Simulation summary

| compound | space group | method | result |
|---|---|---|---|
| CoIrMo4Si2 | #115 | PET-OMat-S (machine-learned potential) | unit cell volume (8 atoms) 113.0 Å³ |
| SnBe7CdCu16Si7Te32 | #8 | HSEsol | volume of the unit cell 3206 Å³; number of formula units Z 2 |
| Ag14Pd3Ba2 | #166 | r²SCAN | unit-cell volume (hexagonal axes, 57 atoms) 1141 Å³ |
| NbAlMo6 | P4/mmm | PBEsol | cell volume 123.9 Å³; number of atoms in the cell 8 |
| ZnHgCdS3 | #44 | PET-OMAD-S (machine-learned potential) | cell volume 275.1 Å³; number of formula units Z 2 |
| AlBePTe | #160 | HSE06 | unit cell volume (hexagonal axes) 512.9 Å³; number of formula units Z 6; volume per atom 21.37 Å³ |
| Ni8Fe4Ce | #139 | r²SCAN | unit-cell volume (26 atoms) 320.1 Å³ |
| Sr5CaSSe3Te2 | Cm | PBEsol | volume of the conventional unit cell 735.1 Å³; number of atoms in the cell 24 |
| A15 AlNb3 | #223 | revPBE | cell volume V 142.2 Å³; number of atoms in the cell 8; volume per atom 17.77 Å³ |
| tetragonal scheelite VBiO4 | - | SG4 | volume of the conventional unit cell 302.4 Å³; number of formula units Z 4 |
| ordered Mg0.8Cd0.2Te | #156 | r²SCAN+rVV10 | conventional cell volume 673.2 Å³; number of atoms in the cell 20 |
| CuAu-ordered In0.5Ga0.5Sb | - | HSEsol | conventional cell volume (4 atoms) 123.6 Å³ |
| ReHo6O12 | #148 | r²SCAN | unit cell volume (hexagonal axes) 754.1 Å³; number of formula units Z 3 |
| SbAsO3 | #198 | PBE | cell volume V (20 atoms) 508.2 Å³; volume per atom 25.41 Å³ |
| Al3Mg3N5 | #14 | HSE06 | cell volume V 490.6 Å³; number of formula units Z 4 |
| GaPd2Mg3 | #123 | r²SCAN | volume of the unit cell (6 atoms) 99.24 Å³ |